When Li3CmI6 (C2) is calculated with r2SCAN+rVV10, the effective density of valence states at 300 K is 4.3e+19 per cm³, the distance to the next valence band of its spin is 0.00 eV and the distance to the valence top of the other spin is 0.22 eV.
When trippkeite CuAs2O4 is calculated with r²SCAN, the effective density of valence states at 300 K is 6.1e+20 per cm³, the distance to the next valence band of its spin is 0.00 eV and the distance to the valence top of the other spin is 0.05 eV.
When Mn2(SO4)3 (C2/c) is calculated with r2SCAN+U, the effective density of valence states at 300 K is 3.8e+20 per cm³, the distance to the next valence band of its spin is 0.00 eV and the distance to the valence top of the other spin is 0.21 eV.
We ran r²SCAN on tetragonal PbPa2NpO8 (No. 119) and found that its effective density of valence states at 300 K is 8.8e+19 per cm³, its distance to the next valence band of its spin is 0.40 eV and its distance to the valence top of the other spin is 0.19 eV.
When monoclinic RbCdPuS3 (No. 11) is calculated with r2SCAN+rVV10, the effective density of valence states at 300 K is 6.3e+19 per cm³, the distance to the next valence band of its spin is 0.25 eV and the distance to the valence top of the other spin is 1.82 eV.